Computed values

Ba2AuAlGe2 (Imm2, no. 44) by DFT (PBE) → magnetic moment per formula unit 0.00 μB